Computed values

At the r2SCAN meta-GGA level, LiNb<sub>3</sub>O<sub>8</sub> (lithium triniobate) (C2/c) shows an average electron effective mass of 1.60 mₑ. At the r2SCAN+rVV10 level, CaMgPF (P4/nmm) shows an average electron effective mass of 0.41 mₑ. According to r2SCAN+rVV10, C<sub>8</sub>H<sub>8</sub>Cl<sub>4</sub>N<sub>4</sub>Zn (Cmcm) has an average electron effective mass of 2.90 mₑ. According to r2SCAN+U+rVV10, MnF4 (P42/mnm) has an average electron effective mass of 1.30 mₑ. At the r2SCAN meta-GGA level, KAc<sub>2</sub>NbO<sub>6</sub> (C2/m) shows an average electron effective mass of 2.10 mₑ. According to r2SCAN+U, ZnCoFe<sub>4</sub>O<sub>8</sub> (R3m) has an average electron effective mass of 3.00 mₑ. According to r2SCAN+U, CaCrF<sub>6</sub> (R-3) has an average electron effective mass of 10.00 mₑ. At the r2SCAN+rVV10 level, Tl<sub>2</sub>YScS<sub>4</sub> (P2/m) shows an average electron effective mass of 0.76 mₑ. Experiment gives CdTe (F-43m) an electron mass of 0.106 m_e. At the r2SCAN+rVV10 level, CdTe (cadmium(II) telluride) (I4/m) shows an average electron effective mass of 0.16 mₑ. According to r2SCAN meta-GGA, Na<sub>2</sub>BiSbSe<sub>4</sub> (P2/m) has an average electron effective mass of 0.19 mₑ. According to PBEsol+D3(BJ), BeZn<sub>4</sub>Se<sub>5</sub> (I-4) has an average electron effective mass of 0.12 mₑ. According to r2SCAN meta-GGA, ReAlGe (P4/nmm) has an average electron effective mass of 0.41 mₑ. According to HSE06 hybrid DFT, CdBeSSe (P3m1) has an average electron effective mass of 0.26 mₑ. At the r2SCAN+rVV10 level, K<sub>2</sub>Au<sub>2</sub>ThTe<sub>4</sub> (C2/m) shows an average electron effective mass of 0.46 mₑ. According to vdW-DF2, InGaCl<sub>6</sub> (C2) has an average electron effective mass of 0.52 mₑ. According to GLLB-SC, Ti<sub>2</sub>Ru<sub>3</sub>BiSb (R3m) (1 + 1 superlattice) (remark: doubtful) has an average electron effective mass of 0.84 mₑ. According to r2SCAN+U, Na<sub>2</sub>V<sub>3</sub>O<sub>7</sub> (P-3) has an average electron effective mass of 11.00 mₑ. According to r2SCAN+rVV10, CsSbSiS4 (P21/m) has an average electron effective mass of 0.59 mₑ. According to r2SCAN meta-GGA, Tl<sub>2</sub>Ag<sub>2</sub>NpS<sub>4</sub> (C2/m) has an average electron effective mass of 3.90 mₑ. At the BLYP level, CaYCuTe<sub>3</sub> (P2<sub>1</sub>/m) shows an average electron effective mass of 0.39 mₑ. According to r2SCAN meta-GGA, Co4SnS8 (F-43m) has an average electron effective mass of 0.40 mₑ. According to r2SCAN+rVV10, Cs3Sr2UTe6 (C2/m) has an average electron effective mass of 4.70 mₑ. According to r2SCAN+rVV10, Rb2LiLuSb2 (Ibam) has an average electron effective mass of 1.30 mₑ. At the r2SCAN+rVV10 level, CaYbBr<sub>4</sub> (C2/m) shows an average electron effective mass of 0.75 mₑ. According to DFT (PBEsol), CdI<sub>3</sub> (C2) (+1.6% biaxial strain in the (100) plane) (remark: doubtful) has an average electron effective mass of 0.69 mₑ. According to MN15-L, AuAlS<sub>2</sub> (P4<sub>2</sub>/m) has an average electron effective mass of 0.64 mₑ. At the r2SCAN meta-GGA level, SrCa<sub>3</sub>N<sub>2</sub>I<sub>2</sub> (P3m1) shows an average electron effective mass of 0.80 mₑ. According to r2SCAN meta-GGA, Na2TaNbN4 (P2/m) has an average electron effective mass of 0.70 mₑ. At the r2SCAN meta-GGA level, tetragonal barium molybdate(VI) (remark: doubtful) shows an average electron effective mass of 2.51 mₑ. According to r2SCAN+U, Ba<sub>2</sub>CrO<sub>4</sub> (P2<sub>1</sub>/c) has an average electron effective mass of 1.70 mₑ. According to r2SCAN meta-GGA, Mg<sub>2</sub>Cd<sub>2</sub>Te<sub>3</sub>S (Cm) has an average electron effective mass of 0.19 mₑ. At the r2SCAN+rVV10 level, Cs2AcBiS4 (P2/m) shows an average electron effective mass of 0.42 mₑ.